Within r2SCAN, hexagonal Zr9C (space group P6_3/mmc) is found to have a conventional cell volume of 434.6 Å³, a number of atoms in the cell of 20 and a volume per atom of 21.73 Å³.

wurtzite AlAs (space group P63mc) was studied in PBEsol (remark: doubtful), where its cell volume equals 91.67 Å³ and its number of atoms in the cell equals 4.

tetragonal CuPdHf4 (space group P4/mmm) was studied in r2SCAN+D3(BJ)-ATM, where its cell volume (6 atoms) equals 112.5 Å³.

orthorhombic NiCo2MnC2 (space group C222) was studied in PBE, where its volume of the conventional unit cell (36 atoms) equals 337.3 Å³.